DFT results

Calculations on interstitial In in In2O3 (Pbcn) with r2SCAN with HSE06 band edges (remark: further charges may be stable) yield an ε(3+/2+) − Ev of 2.35 eV, an Ec − ε(3+/2+) of 0.12 eV, an ε(2+/+) − Ev of 2.42 eV, an Ec − ε(2+/+) of 0.06 eV, an ε(+/0) − Ev of 2.46 eV and an Ec − ε(+/0) of 0.01 eV.
Calculations on Zr on the Y site neighboring an O monovacancy (Zr_Y–V_O) in C-type Y2O3 with r²SCAN (remark: at or just beyond a band edge in HSE06) yield an ε(2−/3−) − Ev of 5.10 eV.